r2SCAN predicts that BaCaGe (P4/nmm) has a C$_{v}$(50 K) of 36.0 J/(mol K), a C$_{v}$(100 K) of 58.5 J/(mol K), a C$_{v}$(200 K) of 69.9 J/(mol K), a C$_{v}$(298 K) of 72.6 J/(mol K), a C$_{v}$(600 K) of 74.1 J/(mol K) and a C$_{v}$(1000 K) of 74.7 J/(mol K). r2SCAN+U predicts that Cu$_{2}$InCrO$_{4}$ (P$\bar{3}$m1) has a C$_{v}$(50 K) of 32.8 J/(mol K), a C$_{v}$(100 K) of 68.8 J/(mol K), a C$_{v}$(200 K) of 124.0 J/(mol K), a C$_{v}$(298 K) of 155.2 J/(mol K), a C$_{v}$(600 K) of 185.6 J/(mol K) and a C$_{v}$(1000 K) of 194.4 J/(mol K). r2SCAN predicts that cesium hexafluorobromate(V) (CsBrF$_{6}$) (R$\bar{3}$) has a C$_{v}$(50 K) of 69.6 J/(mol K), a C$_{v}$(100 K) of 113.6 J/(mol K), a C$_{v}$(200 K) of 156.8 J/(mol K), a C$_{v}$(298 K) of 175.2 J/(mol K), a C$_{v}$(600 K) of 192.8 J/(mol K) and a C$_{v}$(1000 K) of 196.8 J/(mol K). r2SCAN predicts that RuIrF$_{6}$ (P312) has a C$_{v}$(50 K) of 27.2 J/(mol K), a C$_{v}$(100 K) of 70.4 J/(mol K), a C$_{v}$(200 K) of 129.6 J/(mol K), a C$_{v}$(298 K) of 160.0 J/(mol K), a C$_{v}$(600 K) of 188.0 J/(mol K) and a C$_{v}$(1000 K) of 195.2 J/(mol K). r2SCAN predicts that tungsten hemicarbide (W$_{2}$C) (Pbcn) has a C$_{v}$(50 K) of 16.8 J/(mol K), a C$_{v}$(100 K) of 36.0 J/(mol K), a C$_{v}$(200 K) of 50.4 J/(mol K), a C$_{v}$(298 K) of 59.1 J/(mol K), a C$_{v}$(600 K) of 69.6 J/(mol K) and a C$_{v}$(1000 K) of 72.9 J/(mol K). r2SCAN+rVV10 gives MgGa2SnAs4 (I-42m) a C$_{v}$(50 K) of 58.4 J/(mol K), a C$_{v}$(100 K) of 119.2 J/(mol K), a C$_{v}$(200 K) of 170.4 J/(mol K), a C$_{v}$(298 K) of 185.6 J/(mol K), a C$_{v}$(600 K) of 196.0 J/(mol K) and a C$_{v}$(1000 K) of 198.4 J/(mol K). r2SCAN+rVV10 gives Ca$_{4}$SbNTe (Cmcm) a C$_{v}$(50 K) of 51.1 J/(mol K), a C$_{v}$(100 K) of 105.7 J/(mol K), a C$_{v}$(200 K) of 147.7 J/(mol K), a C$_{v}$(298 K) of 161.0 J/(mol K), a C$_{v}$(600 K) of 170.8 J/(mol K) and a C$_{v}$(1000 K) of 172.9 J/(mol K). r2SCAN predicts that CaRu2Ge2 (I4/mmm) has a C$_{v}$(50 K) of 28.0 J/(mol K), a C$_{v}$(100 K) of 72.5 J/(mol K), a C$_{v}$(200 K) of 106.5 J/(mol K), a C$_{v}$(298 K) of 116.0 J/(mol K), a C$_{v}$(600 K) of 122.5 J/(mol K) and a C$_{v}$(1000 K) of 124.0 J/(mol K). r2SCAN+rVV10 gives Li$_{3}$(TeO$_{3}$)(OH) (P2$_{1}$/m) a C$_{v}$(50 K) of 22.5 J/(mol K), a C$_{v}$(100 K) of 57.6 J/(mol K), a C$_{v}$(200 K) of 119.7 J/(mol K), a C$_{v}$(298 K) of 157.5 J/(mol K), a C$_{v}$(600 K) of 197.1 J/(mol K) and a C$_{v}$(1000 K) of 209.7 J/(mol K). r2SCAN gives SmCrS$_{3}$ (Pnma) a C$_{v}$(50 K) of 22.0 J/(mol K), a C$_{v}$(100 K) of 60.5 J/(mol K), a C$_{v}$(200 K) of 100.0 J/(mol K), a C$_{v}$(298 K) of 112.5 J/(mol K), a C$_{v}$(600 K) of 121.5 J/(mol K) and a C$_{v}$(1000 K) of 123.5 J/(mol K). r2SCAN+rVV10 predicts that SnGaBa<sub>2</sub>P (P2<sub>1</sub>/m) has a C$_{v}$(50 K) of 61.5 J/(mol K), a C$_{v}$(100 K) of 95.5 J/(mol K), a C$_{v}$(200 K) of 114.5 J/(mol K), a C$_{v}$(298 K) of 120.0 J/(mol K), a C$_{v}$(600 K) of 123.5 J/(mol K) and a C$_{v}$(1000 K) of 124.5 J/(mol K). r2SCAN+rVV10 predicts that SrCaAuAs (F-43m) has a C$_{v}$(50 K) of 51.2 J/(mol K), a C$_{v}$(100 K) of 80.8 J/(mol K), a C$_{v}$(200 K) of 94.4 J/(mol K), a C$_{v}$(298 K) of 97.2 J/(mol K), a C$_{v}$(600 K) of 99.2 J/(mol K) and a C$_{v}$(1000 K) of 99.6 J/(mol K). r2SCAN predicts that epsilon-Fe2N (P-31m) has a C$_{v}$(50 K) of 9.6 J/(mol K), a C$_{v}$(100 K) of 30.0 J/(mol K), a C$_{v}$(200 K) of 52.2 J/(mol K), a C$_{v}$(298 K) of 62.1 J/(mol K), a C$_{v}$(600 K) of 71.1 J/(mol K) and a C$_{v}$(1000 K) of 73.5 J/(mol K). In experiments on Fe2N (phase not stated), the heat capacity is 70.6 J/(mol K) (298 K). r2SCAN+rVV10 gives RbDy$_{2}$CuSe$_{4}$ (Cmcm) a C$_{v}$(50 K) of 86.4 J/(mol K), a C$_{v}$(100 K) of 152.0 J/(mol K), a C$_{v}$(200 K) of 185.6 J/(mol K), a C$_{v}$(298 K) of 192.8 J/(mol K), a C$_{v}$(600 K) of 197.6 J/(mol K) and a C$_{v}$(1000 K) of 199.2 J/(mol K). r2SCAN gives BaGaF5 (P212121) a C$_{v}$(50 K) of 35.7 J/(mol K), a C$_{v}$(100 K) of 79.1 J/(mol K), a C$_{v}$(200 K) of 128.1 J/(mol K), a C$_{v}$(298 K) of 149.1 J/(mol K), a C$_{v}$(600 K) of 167.3 J/(mol K) and a C$_{v}$(1000 K) of 172.2 J/(mol K). r2SCAN+rVV10 gives tetragonal double perovskite Cs$_{2}$AgAuCl$_{6}$ a C$_{v}$(50 K) of 128 J/(mol K), a C$_{v}$(100 K) of 189 J/(mol K), a C$_{v}$(200 K) of 228 J/(mol K), a C$_{v}$(298 K) of 239 J/(mol K), a C$_{v}$(600 K) of 247 J/(mol K) and a C$_{v}$(1000 K) of 248 J/(mol K). r2SCAN+U predicts that Ca$_{2}$AlWO$_{6}$ (P2$_{1}$/c) has a C$_{v}$(50 K) of 20 J/(mol K), a C$_{v}$(100 K) of 71 J/(mol K), a C$_{v}$(200 K) of 148 J/(mol K), a C$_{v}$(298 K) of 189 J/(mol K), a C$_{v}$(600 K) of 230 J/(mol K) and a C$_{v}$(1000 K) of 242 J/(mol K). r2SCAN predicts that SrNi$_{2}$P$_{4}$ (Fddd) has a C$_{v}$(50 K) of 30.1 J/(mol K), a C$_{v}$(100 K) of 78.4 J/(mol K), a C$_{v}$(200 K) of 133.0 J/(mol K), a C$_{v}$(298 K) of 153.3 J/(mol K), a C$_{v}$(600 K) of 168.7 J/(mol K) and a C$_{v}$(1000 K) of 172.2 J/(mol K). r2SCAN gives NiHf$_{2}$S$_{4}$ (Cm) a C$_{v}$(50 K) of 37.1 J/(mol K), a C$_{v}$(100 K) of 87.5 J/(mol K), a C$_{v}$(200 K) of 139.3 J/(mol K), a C$_{v}$(298 K) of 156.8 J/(mol K), a C$_{v}$(600 K) of 170.1 J/(mol K) and a C$_{v}$(1000 K) of 172.9 J/(mol K). r2SCAN+rVV10 gives KLiTe (P4/nmm) a C$_{v}$(50 K) of 29.4 J/(mol K), a C$_{v}$(100 K) of 49.8 J/(mol K), a C$_{v}$(200 K) of 65.7 J/(mol K), a C$_{v}$(298 K) of 70.2 J/(mol K), a C$_{v}$(600 K) of 73.5 J/(mol K) and a C$_{v}$(1000 K) of 74.4 J/(mol K). r2SCAN+rVV10 predicts that cadmium monosulfide (CdS) (P6$_{3}$mc) has a C$_{v}$(50 K) of 17.6 J/(mol K), a C$_{v}$(100 K) of 30.2 J/(mol K), a C$_{v}$(200 K) of 42.4 J/(mol K), a C$_{v}$(298 K) of 46.2 J/(mol K), a C$_{v}$(600 K) of 49.0 J/(mol K) and a C$_{v}$(1000 K) of 49.6 J/(mol K). As measured, CdS (wurtzite, P63mc) has a heat capacity of 48.6 J/(mol K) (single crystal, 298 K). r2SCAN+rVV10 predicts that tristrontium diphosphide (Sr$_{3}$P$_{2}$) (Ia$\bar{3}$) has a C$_{v}$(50 K) of 43.5 J/(mol K), a C$_{v}$(100 K) of 85.0 J/(mol K), a C$_{v}$(200 K) of 111.5 J/(mol K), a C$_{v}$(298 K) of 118.5 J/(mol K), a C$_{v}$(600 K) of 123.0 J/(mol K) and a C$_{v}$(1000 K) of 124.0 J/(mol K). r2SCAN+U+rVV10 predicts that RbCrCl$_{3}$ (C2/c) has a C$_{v}$(50 K) of 51.0 J/(mol K), a C$_{v}$(100 K) of 87.0 J/(mol K), a C$_{v}$(200 K) of 111.5 J/(mol K), a C$_{v}$(298 K) of 118.0 J/(mol K), a C$_{v}$(600 K) of 123.0 J/(mol K) and a C$_{v}$(1000 K) of 124.0 J/(mol K). In experiments on RbCrCl3 (phase not stated), the heat capacity is 131.1 J/(mol K) (298 K, adiabatic calorimetry). r2SCAN predicts that MnRb<sub>3</sub>H<sub>5</sub> (I4/mcm) has a C$_{v}$(50 K) of 71.1 J/(mol K), a C$_{v}$(100 K) of 99.9 J/(mol K), a C$_{v}$(200 K) of 135.9 J/(mol K), a C$_{v}$(298 K) of 159.3 J/(mol K), a C$_{v}$(600 K) of 195.3 J/(mol K) and a C$_{v}$(1000 K) of 211.5 J/(mol K).